DFT results

Compound, Symmetry, Method, ΔE_hull [meV per atom], Mass density [g/cc], SOC-corrected formation energy [eV per atom]
TlCrP2O7, P21/c, r²SCAN+U, 0.0, 4.86, -2.327